Simulation summary

| formula | symmetry | case | expt. | method | remark | result |
|---|---|---|---|---|---|---|
| HoPt | Pnma | - | - | r2SCAN meta-GGA | - | absorptive part of the interband relative permittivity at 0.5 eV 39; absorptive part of the interband relative permittivity at 0.75 eV 35; absorptive part of the interband relative permittivity at 1 eV 36; absorptive part of the interband relative permittivity at 1.25 eV 30; absorptive part of the interband relative permittivity at 1.5 eV 20; absorptive part of the interband relative permittivity at 2 eV 13 |
| Ba2MgIn2As4 | C2/m | - | - | HSE06 hybrid DFT | - | calculated energy band gap 0.6 eV |
| Sr4BiNTe | I4mm | - | - | r²SCAN and r²SCAN+rVV10 | - | largest linear electro-optic coefficient 2.83 pm/V; maximum electro-optic figure of merit n³r 57.0 pm/V; maximum electro-optic figure of merit n³r/ε (ε along the field) 3.77 pm/V |
| bixbyite In2O3 | - | Ti substitutional on In paired with a C substitutional on O | - | HSE06 hybrid DFT | C_O–Ti_In(+7) has rearranged away from the named sites; the host may rearrange around C_O–Ti_In(+7); C_O–Ti_In(+7) may not be converged | total magnetization for charge state q = +7 0 Bohr magnetons |
| gahnite (ZnAl2O4) | - | H interstitial | - | r²SCAN with HSE06 band edges | - | photoluminescence linewidth at 300 K for recombination of a valence-band hole with the defect in charge state -1 0.70 eV |
| TaNb5W6 | Immm | - | - | r2SCAN meta-GGA | - | formation energy 0.0 eV atom⁻¹ |
| TbY3S6 | P21/m | - | - | HSE06 hybrid DFT | 4f levels left out | calculated energy band gap 1.9 eV |
| CsMnBi | P4/nmm | - | - | r²SCAN+rVV10 | - | ab-plane hole mass 0.50 m₀; hole mass parallel to the c-axis 38 m₀ |
| Mg2CdZnTe4 | Cm | uniaxially strained by -1.5% along [010] | - | HSE06 hybrid DFT | - | calculated minimum direct band gap 2.277 eV |
| Cu2CdSiTe3S | Cm | - | - | r²SCANh | - | εs 11 |
| Cs3CeDy3Se8 | R-3m | - | - | r²SCAN+rVV10 shifted to the HSE06 gap | - | real part of the refractive index at 589 nm with the electric field perpendicular to c 2.64; n (E ∥ c, λ = 589 nm) 2.29 |
| MoTe2 | P-6m2 | W substitutional on Mo, Wyckoff position 2h (1/3, 2/3, 0.32), at the chemical potential limit that most favours the defect | - | r²SCAN+rVV10 with HSE06 band edges | further charges may be stable | formation energy E_f of the defect with charge 0 for a Fermi level at the top of the valence band 0.14 eV |
| Ca4Zn4S5Se3 | P3m1 | - | - | DFT (PBEsol) | - | formation energy -1.2 eV atom⁻¹ |
| Ag2MnCr2S6 | C2/m | calculated at 600 K | - | r2SCAN meta-GGA | - | median mean free path Λ of thermal energy carriers 7.1 nm; median vg of heat-carrying phonons 2.9 km s⁻¹; median lifetime of heat-carrying phonons 2.5 ps |
| AgAlGeS4 | I-4 | holes | - | HSE06 + spin-orbit coupling | - | (S²σ/τ)_max at T = 300 K 19 ×10¹⁰ W/(m K² s); (S²σ/τ)_max at T = 600 K 34 ×10¹⁰ W/(m K² s); (S²σ/τ)_max at T = 900 K 37 ×10¹⁰ W/(m K² s) |
| Y4IrAg | F-43m | - | - | r2SCAN meta-GGA | - | formation energy -0.5 eV atom⁻¹ |
| Fe2CoGe | P4/mmm | (100) biaxial strain, ε = -0.5% | - | r²SCAN+rVV10 | - | electronic density of states near the Fermi level (within about 0.2 eV) 0.668 states/eV per atom; mean Fermi speed 4.100 10⁵ m/s; DOS spin polarization near EF -47.62 %; maximum local spin moment 2.873 Bohr magnetons; ΔE vs. the undeformed cell 0.402 meV per atom; mean in-plane stress σ∥ (positive = tensile) -0.960 GPa |
| U(HPO3)2 | P-3m1 | - | - | r²SCAN+rVV10 | - | energy separation to the next valence band of the same spin 0.12 eV |
| ScIn2AlO6 | R3 | calculated at 600 K | - | r2SCAN meta-GGA | - | phonon thermal conductivity in the a direction inside one 100 nm grain 3.5 W/(m·K); lattice contribution to the thermal conductivity along b within one grain of size 100 nm 3.5 W/(m·K); phonon thermal conductivity in the c direction inside one 100 nm grain 3.6 W/(m·K) |
| SnSi5N8 | F-43m | - | - | DFT (PBEsol) | - | hole effective mass (harmonic mean over directions) 0.866 m₀; polycrystalline shear modulus in the Voigt-Reuss-Hill approximation 185.3 GPa; isotropic Young's modulus in the Voigt–Reuss–Hill (VRH) scheme 453.9 GPa; c11 425.6 GPa; c12 199.2 GPa |
| La2Pd4Al3Ge | P-4m2 | - | - | r2SCAN meta-GGA | - | size of the Ge NMR quadrupolar coupling CQ 28.0 MHz; highest nuclear quadrupole resonance frequency of germanium 4.67 MHz |
| rock-salt SrS | Fm-3m | - | zone-centre TO phonon 194 cm⁻¹ (NaCl type) | r²SCAN+rVV10 | - | Γ-point TO mode frequency 191 cm^-1 |
| SnSbF5 | Pbcm | - | - | r²SCAN+rVV10 | - | vibrational contribution to the free energy at 50 K 39 meV per atom; vibrational contribution to the free energy at 100 K 35 meV per atom; vibrational contribution to the free energy at 200 K 17 meV per atom; vibrational contribution to the free energy at 298 K -11 meV per atom; vibrational contribution to the free energy at 600 K -138 meV per atom; vibrational contribution to the free energy at 1000 K -365 meV per atom |
| FeCo4Pt3 | Immm | - | - | r2SCAN meta-GGA | - | bulk resistivity times mean free path along the axis where the product is largest 17.0 ×10⁻¹⁶ Ω m²; spin polarization of the current 51 % |
| CoSb2O3Br2 | P-1 | - | - | r²SCAN+U+rVV10 and HSE06 | - | electronic contribution to the dielectric constant 4.46; ionic dielectric constant ε_ion 6.60; optical index n 2.11; Δn 0.246; R (below Eg) 0.128; αe 20.7 Å³ per formula unit |
| LiTlCl4 | C2/m | - | - | r²SCAN+rVV10 | - | electron effective mass along [010] 0.48 m₀; conduction-band effective mass at 12° from the c axis 0.49 m₀; mn* at 12° to the bc-plane normal 0.80 m₀ |
| V4AuSiC2 | P-6m2 | neutral C-on-Si antisite, 32-atom cell | - | r²SCAN+SOC | - | electronic density of states near the Fermi level (within about 0.4 eV) 0.647 states/eV per atom |
| MnSe | P-3m1 | -2% biaxial strain in the (0001) plane | unstrained MnSe (Fm-3m): refractive index 2.83 (long-wavelength limit, n infinity) | HSE06+BSE | - | Eb (lowest direct exciton) 0.412 eV; R at 589 nm 20.40 %; n at 589 nm 2.647 |
| RbCeSe4 | P4/nbm | - | - | r²SCAN+rVV10 | - | valence band edge splitting ΔEv between spin channels 0.51 eV; CBM offset between the two spin channels 0.12 eV |
| ZrFeIrIn | F-43m | - | - | r2SCAN meta-GGA | - | magnitude of the Fe spin magnetic moment with spin-orbit coupling 2.75 Bohr magnetons |
| Cd2Hg2ZnS5 | R3m | - | - | DFT (PBEsol) | - | lowest ω_opt(Γ) (< 0 if imaginary) 21.57 cm^-1 |
| Nb3CrAl2Ge2 | P3m1 | - | - | DFT (PBEsol) | not the ground state | electronic density of states near the Fermi level (within about 0.2 eV) 0.735 states/eV per atom; DOS spin polarization near EF 15.92 %; maximum local spin moment 1.342 Bohr magnetons |